r²SCAN with HSE06 band edges predicts that the amorphous HfSiO$_{4}$/largely disordered AuLa interface (remark: a learned potential made the glass; doubtful) has a hole barrier of 5.012 eV. r²SCAN+rVV10 gives C8H6N2 (space group P212121) a nearest neighbours (C–H) of 1.08 Å and a nearest neighbours (C–N) of 1.31 Å. DFT (PBEsol) gives L10 FePt (space group P4/mmm) an electron phonon coupling lambda (carriers by spin, minority) of 0.43 and a transport electron phonon coupling (carriers by spin, minority) of 0.49. r²SCAN+rVV10 predicts that Ba2SrPd4Bi3 (space group P-4m2) has a wavelength (dip in reflectance) of 520 nm and a reflectance (dip in reflectance) of 38 %. HSE06 hybrid DFT gives Ba$_{4}$Mn$_{3}$CmO$_{12}$ (space group #12) a theoretical least direct gap of 1.62 eV and a theoretical band gap with spin-orbit coupling of 1.62 eV. r²SCAN+rVV10 predicts that orthorhombic NiSi(111) on top of rhombohedral KSmS$_{2}$(10$\bar{1}$4) (remark: this method failed a lab check: work of separation) has a work of separation of 1.20 J/m². r2SCAN meta-GGA predicts that calcium magnesium germanide (Ca$_{2}$Mg$_{6}$Ge$_{3}$) (space group #189) has an electrons outside the atoms per formula unit of 1.41. r²SCAN+rVV10 with HSE06 band edges predicts that Fm-3m RbCl(100) on I4/mmm Na4OI2(001) has a valence offset (film less substrate) of -2.42 eV and a conduction offset (film less substrate) of 0.144 eV. r²SCAN+rVV10 predicts that barium strontium antimonide (Ba$_{8}$SrSb$_{6}$) (space group #148) (600 K) has a lattice thermal conductivity of 0.54 W/(m K), an isotopically pure lattice thermal conductivity of 0.54 W/(m K), a lattice thermal conductivity in 100 nm grains of 0.45 W/(m K), a lattice thermal diffusivity of 0.57 mm²/s, an isochoric heat capacity of 0.95 MJ/(m³ K) and a heat capacity weighted anharmonic linewidth percent of frequency of 7.5. r²SCAN and r²SCAN+rVV10 gives C3H5CdNO2S (space group P212121) an electronic permittivity of 3.45, an ionic permittivity of 4.43, a refractive index of 1.86, a birefringence of 0.106, a reflectance below the gap of 0.090 and an electronic polarisability of 13.5 Å³ per formula unit. Experimentally, CaB6 (Pm-3m) has a Young's modulus of 451.11 GPa (293 K). r²SCAN+D4 predicts that calcium boride (CaB$_{6}$) (space group #221) has an isotropic shear modulus of 93.4 GPa, an isotropic Young's modulus of 234 GPa, an isotropic Poisson's ratio of 0.252, an elastic constant C11 of 461 GPa, an elastic constant C12 of 5.4 GPa and an elastic constant C13 of 5.4 GPa. r²SCAN+D3(BJ) gives ordered In$_{0.5}$Ga$_{0.5}$BN$_{2}$ (space group #121) a hole mass (harmonic mean over directions) of 0.482 m_e. r²SCAN+U predicts that Eu$_{2}$MnSi$_{2}$O$_{7}$ (space group #113) has a quadrupole coupling size (Mn) of 26.7 MHz, a highest NQR line (Mn) of 8.01 MHz, a field gradient Vzz (Si) of 3.58 ×10²¹ V/m² and a field gradient's asymmetry (Si) of 0.84. r2SCAN meta-GGA gives Ba$_{3}$CaTe$_{2}$O$_{9}$ (space group #164) a volume of 15.3 Å³ per atom. r²SCAN+rVV10 gives C$_{8}$H$_{5}$CuN$_{2}$O$_{2}$ (space group #14) a bulk modulus of 21 GPa. r2SCAN meta-GGA predicts that Ru$_{5}$Ir$_{7}$ intermetallic (space group #8) has a states at the Fermi level per eV per atom of its element (Ru 4d) of 1.01 and a states at the Fermi level per eV per atom of its element (Ir 5d) of 0.78. r2SCAN meta-GGA gives SrZn$_{5}$ intermetallic (space group #62) a mean Bader basin volume (Sr) of 20.4 Å³ and a mean Bader basin volume (Zn) of 18.4 Å³. r²SCAN+rVV10 gives Ia-3 AgSbF6(110) on Fm-3m MgSe(100) a work of separation of 0.59 J/m², a shortest distance across of 1.85 Å and an interface dipole of 1.42 eV. r²SCAN+rVV10 gives potassium indium bromide (K$_{2}$In$_{3}$Br$_{8}$) (space group #12) a volume of 32.4 Å³ per atom. HSE06 hybrid DFT predicts that the (110) surface plane of cesium potassium rhodium fluoride (Cs$_{2}$KRhF$_{6}$) (space group #225) (9.6-Å-thick slab) has a surface energy of 0.36 J/m². r2SCAN meta-GGA predicts that Pd$_{5}$PtGa$_{2}$ intermetallic (space group #55) has an absorption of a small sphere in water (400 to 700 nm) of 12 μm²/μm³ and an absorption of a small sphere in water (700 to 1350 nm) of 4.5 μm²/μm³. r2SCAN meta-GGA predicts that Y$_{2}$Ga$_{2}$Sn intermetallic (space group #127) has a field gradient Vzz (Y) of -6.99 ×10²¹ V/m², a field gradient's asymmetry (Y) of 0.69, a field gradient Vzz (Ga) of -7.96 ×10²¹ V/m², a field gradient's asymmetry (Ga) of 0.75, a quadrupole coupling size (Ga) of 32.9 MHz and a highest NQR line (Ga) of 17.9 MHz. r2SCAN meta-GGA gives a-SiCaO$_{x}$N$_{y}$ (Si:Ca = 87:13, O:N = 38:62) (remark: a learned potential made the glass) a static dielectric constant of 8.697. r2SCAN meta-GGA gives Sc$_{4}$IrPd$_{2}$Sn intermetallic (space group #166) an elastic constant (C11) of 168 GPa, an elastic constant (C12) of 107 GPa, an elastic constant (C13) of 79.4 GPa, an elastic constant (C33) of 189 GPa, an elastic constant (C44) of 34.7 GPa and an elastic constant (C14) of -1.2 GPa. r²SCAN+U+rVV10 gives thallium copper mercury bromide (Tl$_{2}$CuHgBr$_{6}$) (space group #12) a largest spin moment within a sphere of 0.44 μB. r2SCAN meta-GGA predicts that Zn$_{2}$TiON$_{2}$ (space group #36) (remark: signs depend on the cell's orientation) has a piezoelectric strain coefficient (d15) of -1.3 pC/N, a piezoelectric strain coefficient (d24) of -10.3 pC/N, a piezoelectric strain coefficient (d31) of 1.9 pC/N, a piezoelectric strain coefficient (d32) of -5.1 pC/N and a piezoelectric strain coefficient (d33) of 5.8 pC/N. DFT (PBEsol) predicts that PaCu$_{2}$In intermetallic (space group #225) has a phonon-limited resistivity at 300 K along the best direction of 14.41 μΩ cm, a ratio of the highest to the lowest resistivity by direction of 1.00, a phonon-limited resistivity at 77 K by Ziman's formula of 2.93 μΩ cm, a rise of the phonon-limited resistivity with temperature at 300 K of 0.346 % per K, a Drude lifetime of the electrons at 300 K of 20.0 fs and a plasma energy in PBEsol of 4.12 eV. r2SCAN meta-GGA gives strontium silver germanide (Sr$_{3}$Ag$_{2}$Ge$_{4}$) (space group #12) a states at the Fermi level of 0.43 per eV per atom. r²SCAN+rVV10 gives strontium indium arsenide (Sr$_{3}$In$_{2}$As$_{4}$) (space group #58) (600 K) a lattice thermal conductivity (a) of 0.77 W/(m K), a lattice thermal conductivity (b) of 0.88 W/(m K) and a lattice thermal conductivity (c) of 1.7 W/(m K). r2SCAN meta-GGA gives Ca$_{8}$InGa$_{2}$ intermetallic (space group #12) a plasma frequency of 1.70 eV, a rms Fermi velocity of 3.60 ×10⁵ m/s, a resistivity times mean free path of 64.2 ×10⁻¹⁶ Ω m², a lowest plasma frequency of 1.10 eV, a highest plasma frequency of 2.21 eV and a resistivity times mean free path along best axis of 38.5 ×10⁻¹⁶ Ω m². r2SCAN meta-GGA predicts that the (10$\bar{1}$1) surface plane of yttrium aluminum silicide (YAl$_{2}$Si$_{2}$) (space group #164) (Al termination above Si) has a tensile surface stress averaged over directions of 0.2 N/m. r2SCAN meta-GGA gives RuSbAs (space group #31) a lowest optical phonon at the zone centre (negative if imaginary) of 98.88 cm⁻¹.